Calculated properties

Ca<sub>4</sub>Ti<sub>4</sub>GeSi<sub>3</sub>O<sub>20</sub> (No. 1)
functional: HSE06
electronic dielectric constant: 3.84
refractive index: 1.96
optical anisotropy Δn: 0.176
normal-incidence reflectance below the band gap: 0.105
α<sub>el</sub>: 43.3 Å³ per formula unit

NbPd<sub>8</sub> (No. 139)
functional: r²SCAN
plasma frequency: 4.8 eV
Fermi velocity v<sub>F</sub> (rms): 0.46 ×10⁶ m/s
spin-summed density of states at the Fermi energy: 0.62 per eV per atom
λ<sub>e</sub>-ph: 0.17
transport electron-phonon coupling constant: 0.17
phonon energy at which the cumulative transport electron-phonon coupling reaches half its total: 16 meV